Simulation summary

Within DFT-r2SCAN, a dilute F impurity in ordered Ta$_{0.5}$Nb$_{2.5}$C$_{2}$ in C2/m is found to have a heat of solution of F on C's site of -2.05 eV, a heat of solution of F on C's site at saturation of 2.07 eV and a change of volume by one atom of F on C's site of 3.0 Å³.